Simulation summary

Crystal & Symmetry & Case & Functional & Remark & Result \\
\hline
t-ZrO2 (001)/MgO (100) & - & - & r2SCAN+rVV10 with HSE06 band edges & - & VBO (ZrO2 − MgO) -1.14 eV; CBO (ZrO2 − MgO) -2.14 eV \\
NiAs-type scandium monotelluride & - & at 600 K & r2SCAN+rVV10 & metallic, and in good metals electrons carry most of the heat; by r2SCAN, their part is 17 W/(m K) at 300 K; the lattice part leaves out scattering by electrons, so may be too high & lattice thermal conductivity κ_L 5.0 W m-1 K-1; isotopically pure κ_ph 5.0 W m-1 K-1; lattice thermal conductivity of a polycrystal with 100 nm grains 3.9 W m-1 K-1; thermal diffusivity α (lattice only) 3.1 mm²/s; C_V per unit volume 1.62 MJ/(m³ K); heat-capacity-weighted anharmonic phonon linewidth as a percentage of frequency 2.6 \\
Lu3Y2LaN6 & C2/m, No. 12 & - & HSE06 & doubtful: it includes the strain energy of another functional's geometry & formation enthalpy -1.78 eV atom⁻¹ \\
InCoFeTi & F-43m, No. 216 & - & PBEsol & without LO-TO splitting & top zone-centre optical mode 250 cm-1 \\
SnPd5P & P4/mmm, No. 123 & - & PBEsol + SOC & - & median phonon energy weighted by contribution to the resistivity at 77 K 10 meV \\
ErMoO4Cl & C2/m & O on Cl's site & r2SCAN with HSE06 band edges & - & zero-phonon line (ZPL) for hole capture at q = -1 1.92 eV; classical barrier height E_b for nonradiative h⁺ capture at q = -1 0.06 eV \\
monolayer HfSe2 on NbN(100) & - & - & r2SCAN+rVV10 & - & rigid work of separation 1.354 J/m²; interfacial separation d_int 2.718 angstrom; work function Φ of the contact 3.221 eV; change in vacuum level upon adsorption of the 2D material 1.527 eV \\
D0c AlPt3 & - & (110) facet, terminated by half a plane of Pt over Pt & r2SCAN & - & E_vac − E_F 5.07 eV \\
fergusonite samarium niobate & - & electrons as charge carriers & r2SCAN + SOC & - & thermopower at 300 K for a doping level of 1e+18 cm⁻³ -650 μV K⁻¹; thermopower at 300 K for a doping level of 1e+19 cm⁻³ -453 μV K⁻¹; thermopower at 300 K for a doping level of 1e+20 cm⁻³ -262 μV K⁻¹; thermopower at 300 K for a doping level of 1e+21 cm⁻³ -104 μV K⁻¹ \\
PuK2F6 & Immm, No. 71 & - & r2SCAN+U & - & ⟨q_Bader⟩(K) 0.90 e; ⟨q_Bader⟩(Pu) 2.78 e; ⟨q_Bader⟩(F) -0.76 e \\
Mg5ZnO6 & C2/m & (10-1) surface, ending in Mg5ZnO6 over Mg5ZnO6, from the bulk band edges & HSE06 & - & surface ionisation energy 5.91 eV \\
iron oxyfluoride & P42/m, No. 84 & - & r2SCAN+U & - & rms atomic displacement of iron per Cartesian direction at 298 K 0.068 angstrom; rms atomic displacement of oxygen per Cartesian direction at 298 K 0.079 angstrom; rms atomic displacement of fluorine per Cartesian direction at 298 K 0.088 angstrom \\
LiCaBN2 & I-4m2 & - & r2SCAN & - & bulk modulus B_0 65 GPa \\
GdAl2 & Fd-3m & - & r2SCAN & - & density of states within about 0.4 eV of the Fermi energy 0.419 states/eV per atom; spin polarization ratio near the Fermi energy -10.04 %; largest local spin magnetic moment μ_spin 6.992 Bohr magnetons \\
GaPd2Ba2 & Immm, No. 71 & - & r2SCAN & - & bare conduction-electron plasma energy E_p 3.31 eV; smallest eigenvalue of the unscreened plasma frequency tensor 1.75 eV; first (lowest) plasmon energy 7.71 eV; quasi-static Q_LSPR (−ε_1/ε_2) at 633 nm 0.12; opaque-surface solar absorptance α_sol 44 %; visible transmittance T_vis at a film thickness of 10 nm 38 % \\
CoAlCl6 & - & Rh substituting for Co in a sheet, 1 in 4 & HSE06 & doubtful: it includes the strain energy of another functional's geometry & ΔE_sub -0.15 eV \\